crystal; space group; functional; result; experimental value
C16H14N4O4; P-1; r2SCAN+rVV10; "ΔE_hull 324 meV atom⁻¹; E_coh per atom 5.03 eV/atom; mass per unit volume 1.58 g/cm3"; -
Pb₄(CO₃)Cl₆·H₂O; P2₁/m, monoclinic; r2SCAN+rVV10; "ΔE_hull 0.0 meV atom⁻¹; E_coh per atom 4.02 eV/atom; mass per unit volume 5.89 g/cm3; energy of formation including the spin-orbit interaction -1.345 eV/atom"; density 5.71 g/cm³ (barstowite, measured specific gravity)
Ba₃CrTi₂O₉; C2/m, monoclinic; r2SCAN+U; "ΔE_hull 42 meV atom⁻¹; mass per unit volume 6.21 g/cm3"; -
C₁₃H₁₆O₄; P2₁, monoclinic; r2SCAN+rVV10; "ΔE_hull 209 meV atom⁻¹; E_coh per atom 4.77 eV/atom; mass per unit volume 1.39 g/cm3"; -
Tl₂PbUBr₈; P1̄, triclinic; r2SCAN+U; "ΔE_hull 42 meV atom⁻¹; mass per unit volume 5.29 g/cm3"; -
C5H4O3; P212121; r2SCAN+rVV10; "ΔE_hull 247 meV atom⁻¹; E_coh per atom 5.16 eV/atom; mass per unit volume 1.60 g/cm3"; -
CdCr2Se3S; Imm2; r²SCAN; "ΔE_hull 8 meV atom⁻¹; E_coh per atom 3.53 eV/atom; mass per unit volume 5.30 g/cm3"; -
TaH₆C₂O₂Br₃; P1̄, triclinic; r2SCAN+rVV10; "ΔE_hull 109 meV atom⁻¹; E_coh per atom 4.24 eV/atom; mass per unit volume 3.96 g/cm3; energy of formation including the spin-orbit interaction -0.812 eV/atom"; -
Rb₂Np(PO₄)₂; P3̄, trigonal; r²SCAN; "ΔE_hull 0.0 meV atom⁻¹; E_coh per atom 5.50 eV/atom; mass per unit volume 4.21 g/cm3; energy of formation including the spin-orbit interaction -2.781 eV/atom"; -
Li₃BaTcN₃; R3̄, rhombohedral; r²SCAN; "ΔE_hull 0.0 meV atom⁻¹; E_coh per atom 4.13 eV/atom; mass per unit volume 4.84 g/cm3"; -
Ba2Ag2ZnO2Se2; I4/mmm; r²SCAN; "ΔE_hull 42 meV atom⁻¹; E_coh per atom 4.04 eV/atom; mass per unit volume 6.84 g/cm3"; -
Na5VO5; Pbcm; r²SCAN; "ΔE_hull 0.0 meV atom⁻¹; E_coh per atom 4.29 eV/atom; mass per unit volume 2.72 g/cm3"; -
BaCd(SeO4)2; R-3; r²SCAN; "ΔE_hull 21 meV atom⁻¹; E_coh per atom 3.99 eV/atom; mass per unit volume 5.05 g/cm3"; -
Cs₃GaBi₂; Ibam, orthorhombic; r2SCAN+rVV10; "ΔE_hull 38 meV atom⁻¹; E_coh per atom 2.22 eV/atom; mass per unit volume 5.32 g/cm3; energy of formation including the spin-orbit interaction -0.477 eV/atom"; -
SrRuOsO₆; P312, trigonal; r²SCAN; "ΔE_hull 0.0 meV atom⁻¹; E_coh per atom 5.38 eV/atom; mass per unit volume 6.32 g/cm3; energy of formation including the spin-orbit interaction -1.684 eV/atom"; -
RbCuFe₂Br₈; C2/m, monoclinic; r2SCAN+U+rVV10; "ΔE_hull 76 meV atom⁻¹; mass per unit volume 4.00 g/cm3"; -
KOsF₈; P4/nmm, tetragonal; r²SCAN; "ΔE_hull 0.0 meV atom⁻¹; E_coh per atom 3.68 eV/atom; mass per unit volume 4.77 g/cm3; energy of formation including the spin-orbit interaction -2.080 eV/atom"; -
Cs₂CaAg₂(SCN)₆·2H₂O; P2₁/c, monoclinic; r2SCAN+rVV10; "ΔE_hull 158 meV atom⁻¹; E_coh per atom 4.56 eV/atom; mass per unit volume 2.71 g/cm3"; -
RaCuSF; P4/nmm, tetragonal; r²SCAN; "ΔE_hull 17 meV atom⁻¹; E_coh per atom 4.49 eV/atom; mass per unit volume 6.99 g/cm3; energy of formation including the spin-orbit interaction -2.189 eV/atom"; -
K₂CaThTe₄; P2/m, monoclinic; r2SCAN+rVV10; "ΔE_hull 4 meV atom⁻¹; E_coh per atom 4.13 eV/atom; mass per unit volume 4.86 g/cm3; energy of formation including the spin-orbit interaction -1.576 eV/atom"; -
SrCaPCl; P3m1, trigonal; r2SCAN+rVV10; "ΔE_hull 49 meV atom⁻¹; E_coh per atom 4.19 eV/atom; mass per unit volume 2.62 g/cm3"; -
Cs3PuBr6; P21/c; r2SCAN+U; "ΔE_hull 21 meV atom⁻¹; mass per unit volume 4.10 g/cm3"; -
C₁₀H₈CdN₂O₂S₂; P2₁/c, monoclinic; r2SCAN+rVV10; "ΔE_hull 351 meV atom⁻¹; E_coh per atom 4.81 eV/atom; mass per unit volume 2.30 g/cm3"; -
Rb₂NaAlP₂; Ibam, orthorhombic; r2SCAN+rVV10; "ΔE_hull 0.0 meV atom⁻¹; E_coh per atom 2.97 eV/atom; mass per unit volume 2.96 g/cm3"; -
RbCuMn₂Cl₈; P3̄, trigonal; r2SCAN+U+rVV10; "ΔE_hull 89 meV atom⁻¹; mass per unit volume 3.08 g/cm3"; -
CaCuRhO4; C2/c; r2SCAN+U; "ΔE_hull 66 meV atom⁻¹; mass per unit volume 5.50 g/cm3"; -
Cs₄OI₂; I4/mmm, tetragonal; r2SCAN+rVV10; "ΔE_hull 42 meV atom⁻¹; E_coh per atom 2.81 eV/atom; mass per unit volume 4.19 g/cm3; energy of formation including the spin-orbit interaction -1.541 eV/atom"; -
Fr₂UBr₆; Fm3̄m, cubic; r2SCAN+U; "ΔE_hull 0.0 meV atom⁻¹; mass per unit volume 5.31 g/cm3"; -
orthorhombic silicon(IV) sulfide; -; r2SCAN+rVV10; "ΔE_hull 7 meV atom⁻¹; E_coh per atom 4.40 eV/atom; mass per unit volume 2.10 g/cm3"; cohesive energy 4.21 eV per atom (heats of formation), density 2.02 g/cm³ (orthorhombic)
AuSeO₃; P1̄, triclinic; r2SCAN+rVV10; "ΔE_hull 33 meV atom⁻¹; E_coh per atom 3.51 eV/atom; mass per unit volume 7.07 g/cm3; energy of formation including the spin-orbit interaction -0.500 eV/atom"; -
K₂Al₂Si₃S₁₀; Fdd2, orthorhombic; r2SCAN+rVV10; "ΔE_hull 37 meV atom⁻¹; E_coh per atom 4.33 eV/atom; mass per unit volume 2.11 g/cm3"; -
TiMnIrGe; F4̄3m, cubic; r²SCAN; "ΔE_hull 134 meV atom⁻¹; E_coh per atom 5.23 eV/atom; mass per unit volume 11.48 g/cm3; energy of formation including the spin-orbit interaction -0.495 eV/atom"; -